DFT results

a-Al25Si12.5O62.5 (at.%), N_O center, site-averaged
functional: HSE06
remark: this method missed its lab check; a learned potential made the glass; HSE06 spreads holes too much in silica; only 1 of 6 sites gave a value
vertical level above valence band (charge 0 to +1): -0.55 eV
vertical level below conduction band (charge 0 to +1): 6.29 eV

a-Hf18.18Si18.18N18.18O45.45 (at.%), Al_Si center, site-averaged
functional: HSE06
remark: this method missed its lab check in oxides; a learned potential made the glass; only 1 of 6 sites gave a value
vertical level above valence band (charge 0 to -1): 2.15 eV
vertical level below conduction band (charge 0 to -1): 2.12 eV

a-Y40O60 (at.%), Ag_i center, site-averaged
functional: HSE06
remark: this method missed its lab check; a learned potential made the glass
vertical level above valence band (charge +3 to +2): 2.85 eV
vertical level below conduction band (charge +3 to +2): 2.31 eV
vertical level above valence band (charge +2 to +1): 2.60 eV
vertical level below conduction band (charge +2 to +1): 2.55 eV
vertical level above valence band (charge 0 to +1): 2.26 eV
vertical level below conduction band (charge 0 to +1): 2.89 eV

a-Zr18.18Al18.18O63.64 (at.%), H_i center, site-averaged
functional: HSE06
remark: this method missed its lab check; a learned potential made the glass
vertical level above valence band (charge -1 to 0): 0.20 eV
vertical level below conduction band (charge -1 to 0): 5.14 eV

InGaZnO glass (atomic ratio In:Ga:Zn:O = 14.3:14.3:14.3:57.1), Tl dopant on a Ga site, avg. over sites
functional: HSE06
remark: this method missed its lab check; a learned potential made the glass
vertical level above valence band (charge +1 to 0): 1.80 eV
vertical level below conduction band (charge +1 to 0): 0.94 eV
vertical level above valence band (charge -1 to 0): 1.67 eV
vertical level below conduction band (charge -1 to 0): 1.06 eV
vertical level above valence band (charge -2 to -1): 1.23 eV
vertical level below conduction band (charge -2 to -1): 1.46 eV

a-Ge33.33O66.67 (at.%), Zr_Ge center, site-averaged
functional: HSE06
remark: this method missed its lab check; a learned potential made the glass
vertical level above valence band (charge +1 to 0): 2.33 eV
vertical level below conduction band (charge +1 to 0): 2.89 eV

a-Al28.57Mg14.29O57.14 (at.%), O_i center, site-averaged
functional: HSE06
remark: this method missed its lab check; a learned potential made the glass
vertical level above valence band (charge +1 to 0): 3.10 eV
vertical level below conduction band (charge +1 to 0): 2.10 eV
vertical level above valence band (charge -1 to -2): 4.03 eV
vertical level below conduction band (charge -1 to -2): 1.18 eV

a-Al40O60 (at.%), N_i center, site-averaged
functional: HSE06
remark: this method missed its lab check; a learned potential made the glass; only 3 of 6 sites gave a value
vertical level above valence band (charge -2 to -1): 0.93 eV
vertical level below conduction band (charge -2 to -1): 4.57 eV

a-Zr33.33O66.67 (at.%), Pd_Zr center, site-averaged
functional: HSE06
remark: this method missed its lab check; a learned potential made the glass
vertical level above valence band (charge -4 to -3): 2.38 eV
vertical level below conduction band (charge -4 to -3): 2.83 eV

amorphous Si2N2O, Cl on O's site, mean over sites
functional: HSE06
remark: this method missed its lab check in oxides; a learned potential made the glass
vertical level above valence band (charge 0 to +1): 0.90 eV
vertical level below conduction band (charge 0 to +1): 3.79 eV

a-Si33.33O66.67 (at.%), Cr_Si center, site-averaged
functional: HSE06
remark: this method missed its lab check; a learned potential made the glass; HSE06 spreads holes too much in silica
vertical level above valence band (charge +2 to +1): 0.69 eV
vertical level below conduction band (charge +2 to +1): 6.80 eV
vertical level above valence band (charge +1 to 0): 2.65 eV
vertical level below conduction band (charge +1 to 0): 4.84 eV
vertical level above valence band (charge 0 to +1): 0.32 eV
vertical level below conduction band (charge 0 to +1): 7.17 eV

amorphous In2O3, Al on In's site, mean over sites
functional: HSE06
remark: this method missed its lab check; a learned potential made the glass; often inside a band
vertical level above valence band (charge +1 to 0): 2.16 eV
vertical level below conduction band (charge +1 to 0): 0.00 eV

amorphous Si3N4, Hf on Si's site, mean over sites
functional: HSE06
remark: this method missed its lab check in oxides; a learned potential made the glass; only 1 of 6 sites gave a value
vertical level above valence band (charge 0 to -1): 3.57 eV
vertical level below conduction band (charge 0 to -1): 0.61 eV

amorphous LaAlO3, C on Al's site, mean over sites
functional: HSE06
remark: this method missed its lab check; a learned potential made the glass
vertical level above valence band (charge 0 to +1): 2.01 eV
vertical level below conduction band (charge 0 to +1): 3.26 eV
vertical level above valence band (charge -1 to 0): 0.34 eV
vertical level below conduction band (charge -1 to 0): 4.92 eV

a-Ti33.33O66.67 (at.%), Ru_Ti center, site-averaged
functional: HSE06
remark: this method missed its lab check; a learned potential made the glass
vertical level above valence band (charge 0 to +1): 1.22 eV
vertical level below conduction band (charge 0 to +1): 3.02 eV
vertical level above valence band (charge 0 to -1): 3.52 eV
vertical level below conduction band (charge 0 to -1): 0.72 eV
vertical level above valence band (charge -1 to 0): 1.92 eV
vertical level below conduction band (charge -1 to 0): 2.33 eV

a-Hf16.67Si16.67O66.67 (at.%), Cu_i center, site-averaged
functional: HSE06
remark: this method missed its lab check; a learned potential made the glass; often inside a band
vertical level above valence band (charge +1 to +2): -0.08 eV
vertical level below conduction band (charge +1 to +2): 6.02 eV

amorphous SnO2, Ti on Sn's site, mean over sites
functional: HSE06
remark: this method missed its lab check; a learned potential made the glass
vertical level above valence band (charge +1 to 0): 2.46 eV
vertical level below conduction band (charge +1 to 0): -0.15 eV

a-Sr20Ti20O60 (at.%), H_O center, site-averaged
functional: HSE06
remark: this method missed its lab check; a learned potential made the glass
vertical level above valence band (charge 0 to +1): 2.58 eV
vertical level below conduction band (charge 0 to +1): 2.22 eV

amorphous Sc2O3, interstitial N, mean over sites
functional: HSE06
remark: this method missed its lab check; a learned potential made the glass
vertical level above valence band (charge +1 to 0): 4.61 eV
vertical level below conduction band (charge +1 to 0): 0.84 eV
vertical level above valence band (charge 0 to +1): 0.63 eV
vertical level below conduction band (charge 0 to +1): 4.84 eV
vertical level above valence band (charge 0 to -1): 4.24 eV
vertical level below conduction band (charge 0 to -1): 1.22 eV